Compound & Space group & Functional & Result \\
\hline
tetragonal Ca2PdPt3Si4 & #115 & r2SCAN meta-GGA & unscreened plasma energy of free electrons 4.74 eV; least unscreened plasma energy over polarisations 2.40 eV; lowest plasmon 17.60 eV; plasmonic quality −ε1/ε2 at 633 nm 0.82; sunlight absorbed by an opaque piece 34 %; daylight through a 10 nm film 37 % \\
monoclinic Sc2NiGe & #11 & r2SCAN meta-GGA & unscreened plasma energy of free electrons 1.93 eV; least unscreened plasma energy over polarisations 0.87 eV; lowest plasmon 15.28 eV; sunlight absorbed by an opaque piece 45 %; daylight through a 10 nm film 26 %; width of hyperbolic range 0.00 eV \\
trigonal Hf3V8Mo & #156 & r2SCAN meta-GGA & unscreened plasma energy of free electrons 2.41 eV; least unscreened plasma energy over polarisations 2.19 eV; lowest plasmon 9.89 eV; plasmonic quality −ε1/ε2 at 633 nm 0.09; sunlight absorbed by an opaque piece 35 %; daylight through a 10 nm film 13 % \\
tetragonal YNb2Co2 & #139 & r2SCAN meta-GGA & unscreened plasma energy of free electrons 4.51 eV; lowest plasmon 14.35 eV; sunlight absorbed by an opaque piece 45 %; daylight through a 10 nm film 18 %; width of hyperbolic range 0.00 eV; mean interband ε2 from 800 to 2500 nm 24 \\
La2InSn2 & P4/mbm & r2SCAN meta-GGA & unscreened plasma energy of free electrons 3.00 eV; least unscreened plasma energy over polarisations 2.80 eV; lowest plasmon 12.67 eV; sunlight absorbed by an opaque piece 45 %; daylight through a 10 nm film 22 %; width of hyperbolic range 0.00 eV \\
cubic NiPd5Se8 & #216 & r2SCAN meta-GGA & unscreened plasma energy of free electrons 2.94 eV; lowest plasmon 19.18 eV; plasmonic quality −ε1/ε2 at 633 nm 0.49; sunlight absorbed by an opaque piece 40 %; daylight through a 10 nm film 33 %; mean interband ε2 from 800 to 2500 nm 39 \\
hexagonal BaSnAsO & #186 & r2SCAN+rVV10 & unscreened plasma energy of free electrons 3.99 eV; least unscreened plasma energy over polarisations 1.05 eV; lowest plasmon 1.45 eV; interband onset 1.74 eV; width of clear window above plasmon 0.29 eV; sunlight absorbed by an opaque piece 61 % \\
orthorhombic BaAgGa2Ge & #44 & r2SCAN meta-GGA & unscreened plasma energy of free electrons 3.94 eV; least unscreened plasma energy over polarisations 3.25 eV; lowest plasmon 11.95 eV; sunlight absorbed by an opaque piece 44 %; daylight through a 10 nm film 19 %; width of hyperbolic range 0.00 eV \\
rhombohedral Sc8CN3S3 & #166 & r2SCAN meta-GGA & unscreened plasma energy of free electrons 3.22 eV; least unscreened plasma energy over polarisations 2.38 eV; lowest plasmon 15.25 eV; sunlight absorbed by an opaque piece 61 %; daylight through a 10 nm film 56 %; width of hyperbolic range 0.00 eV \\
orthorhombic Sc6Ru5As & #71 & r2SCAN meta-GGA & unscreened plasma energy of free electrons 4.19 eV; least unscreened plasma energy over polarisations 2.67 eV; lowest plasmon 12.90 eV; sunlight absorbed by an opaque piece 43 %; daylight through a 10 nm film 30 %; width of hyperbolic range 0.00 eV \\
tetragonal NbV5Mo4 & #123 & r2SCAN meta-GGA & unscreened plasma energy of free electrons 6.41 eV; least unscreened plasma energy over polarisations 5.39 eV; lowest plasmon 11.16 eV; plasmonic quality −ε1/ε2 at 633 nm 0.02; sunlight absorbed by an opaque piece 33 %; daylight through a 10 nm film 15 % \\
cubic RuRhGa2 & #225 & r2SCAN meta-GGA & unscreened plasma energy of free electrons 6.23 eV; lowest plasmon 19.96 eV; sunlight absorbed by an opaque piece 45 %; daylight through a 10 nm film 31 %; mean interband ε2 from 800 to 2500 nm 11 \\
CaCePt2As2 & P-3m1 & r2SCAN meta-GGA & unscreened plasma energy of free electrons 3.12 eV; least unscreened plasma energy over polarisations 0.90 eV; lowest plasmon 14.20 eV; sunlight absorbed by an opaque piece 52 %; daylight through a 10 nm film 39 %; width of hyperbolic range 0.09 eV \\
RuRhIn2 & P4/mmm & r2SCAN meta-GGA & unscreened plasma energy of free electrons 4.92 eV; least unscreened plasma energy over polarisations 4.73 eV; lowest plasmon 12.65 eV; sunlight absorbed by an opaque piece 46 %; daylight through a 10 nm film 30 %; width of hyperbolic range 0.00 eV \\
Cr2Pt6B & Fm-3m & r2SCAN meta-GGA & unscreened plasma energy of free electrons 4.11 eV; lowest plasmon 21.62 eV; plasmonic quality −ε1/ε2 at 633 nm 0.05; sunlight absorbed by an opaque piece 37 %; daylight through a 10 nm film 15 %; mean interband ε2 from 800 to 2500 nm 36 \\
tetragonal NiCu2Au4 & #139 & r2SCAN meta-GGA & unscreened plasma energy of free electrons 5.57 eV; least unscreened plasma energy over polarisations 5.29 eV; plasmonic quality −ε1/ε2 at 633 nm 0.40; sunlight absorbed by an opaque piece 33 %; daylight through a 10 nm film 24 %; width of hyperbolic range 0.00 eV \\
Fe3Co4Zn & P4/mmm & r2SCAN meta-GGA & unscreened plasma energy of free electrons 5.85 eV; least unscreened plasma energy over polarisations 5.77 eV; lowest plasmon 15.57 eV; plasmonic quality −ε1/ε2 at 633 nm 0.09; sunlight absorbed by an opaque piece 39 %; daylight through a 10 nm film 20 % \\
tetragonal RhPd6Ag & #123 & r2SCAN meta-GGA & unscreened plasma energy of free electrons 5.07 eV; least unscreened plasma energy over polarisations 4.36 eV; lowest plasmon 7.63 eV; plasmonic quality −ε1/ε2 at 633 nm 0.78; sunlight absorbed by an opaque piece 27 %; daylight through a 10 nm film 21 % \\
monoclinic PtCuSb4 & #14 & r2SCAN meta-GGA & unscreened plasma energy of free electrons 4.06 eV; least unscreened plasma energy over polarisations 3.87 eV; lowest plasmon 16.37 eV; plasmonic quality −ε1/ε2 at 633 nm 0.03; sunlight absorbed by an opaque piece 39 %; daylight through a 10 nm film 15 % \\
rhombohedral Mg2Zr2Rh3 & #166 & r2SCAN meta-GGA & unscreened plasma energy of free electrons 4.07 eV; least unscreened plasma energy over polarisations 3.21 eV; lowest plasmon 13.23 eV; sunlight absorbed by an opaque piece 44 %; daylight through a 10 nm film 28 %; width of hyperbolic range 0.00 eV \\
rhombohedral Y2PtAl3 & #166 & r2SCAN meta-GGA & unscreened plasma energy of free electrons 4.17 eV; least unscreened plasma energy over polarisations 3.99 eV; lowest plasmon 15.14 eV; plasmonic quality −ε1/ε2 at 633 nm 0.43; sunlight absorbed by an opaque piece 38 %; daylight through a 10 nm film 29 % \\
Cr3AlC & Pm-3m & r2SCAN meta-GGA & unscreened plasma energy of free electrons 3.05 eV; lowest plasmon 16.20 eV; sunlight absorbed by an opaque piece 51 %; daylight through a 10 nm film 23 %; mean interband ε2 from 800 to 2500 nm 13 \\
ThCr2Si2-type YbIr2Si2 & - & r2SCAN meta-GGA & unscreened plasma energy of free electrons 3.98 eV; least unscreened plasma energy over polarisations 3.58 eV; lowest plasmon 17.99 eV; sunlight absorbed by an opaque piece 46 %; daylight through a 10 nm film 32 %; width of hyperbolic range 0.00 eV \\
La2Pd4GaAl & P-3m1 & r2SCAN meta-GGA & unscreened plasma energy of free electrons 4.83 eV; least unscreened plasma energy over polarisations 3.50 eV; lowest plasmon 11.97 eV; plasmonic quality −ε1/ε2 at 633 nm 0.27; sunlight absorbed by an opaque piece 40 %; daylight through a 10 nm film 44 % \\